| compound | space group | theory | result | measured |
|---|---|---|---|---|
| MoTiN2 | P-6m2 | PBEsol | density 7.500 g/cm³; mean distance to the nearest neighbour 2.125 Å; lattice constant a 2.867 Å; lattice constant c 5.346 Å; mean distance from the Mo site to its 6 nearest neighbours 2.123 Å | - |
| KPd2SiTe4 | I-42m | r2SCAN | density 5.76 g/cm³; energy above competing phases 200 meV/atom; cohesive energy 3.21 eV/atom; states at Fermi level 0.74 per eV per atom | - |
| ZrHgZn | P6_3/mmc | PBEsol | density 10.74 g/cm³; states at Fermi level 0.75 per eV per atom | - |
| LiAgBr2 | Pmn21 | r2SCAN | density 4.14 g/cm³; energy above competing phases 16 meV/atom; cohesive energy 2.86 eV/atom | - |
| KFePO4 | P-1 | r2SCAN+U | density 3.19 g/cm³ | - |
| EuOs2Si2 | I4/mmm | r2SCAN | density 11.23 g/cm³; energy above competing phases -145 meV/atom; cohesive energy 6.19 eV/atom; states at Fermi level 0.77 per eV per atom | - |
| IrSe2 | C2/m | r2SCAN | density 9.93 g/cm³; energy above competing phases 25 meV/atom; cohesive energy 4.45 eV/atom; states at Fermi level 0.22 per eV per atom | - |
| cubic MgZrF6 | - | r2SCAN | density 3.00 g/cm³; cohesive energy 5.55 eV/atom | - |
| HgReO4 | P2_1/c | r2SCAN+rVV10 | density 7.62 g/cm³; energy above competing phases -30 meV/atom; cohesive energy 4.78 eV/atom | HgReO4 (phase not stated): density 7.23 g/cm³ |
| RbAgHfTe3 | P2_1/m | r2SCAN+rVV10 | density 6.57 g/cm³; cohesive energy 3.94 eV/atom | - |
| WTc2C3 | P-62m | r2SCAN | density 11.53 g/cm³; cohesive energy 7.25 eV/atom; states at Fermi level 0.18 per eV per atom | - |
| Mg4Mn2SiO8 | I4/mmm | r2SCAN+U | density 3.94 g/cm³; energy above competing phases 83 meV/atom | - |
| IrCuB | Fdd2 | PBE | density 12.38 g/cm³; cohesive energy 5.89 eV/atom; states at Fermi level 0.18 per eV per atom | - |
| NaV2F6 | P312 | PBE+U | density 3.16 g/cm³ | - |
| SrBeH4 | I4_1/amd | r2SCAN+rVV10 | density 2.66 g/cm³; energy above competing phases 55 meV/atom; cohesive energy 3.01 eV/atom | - |
| ScOBr | Pmmn | vdW-DF3-opt2 | density 3.88 g/cm³; energy above competing phases -33 meV/atom | - |